First-principles data

- CeMnCl6 in P2/c: r²SCAN+U maximum altermagnetic spin splitting 0.11 eV, mean altermagnetic spin-splitting energy ⟨ΔE⟩ 0.018 eV, stabilization energy of the best altermagnetic state over the best non-altermagnetic state 0.9 meV per magnetic atom
- FeInO3 in R32: r2SCAN maximum altermagnetic spin splitting 0.33 eV, mean altermagnetic spin-splitting energy ⟨ΔE⟩ 0.062 eV, stabilization energy of the best altermagnetic state over the best non-altermagnetic state 1.1 meV per magnetic atom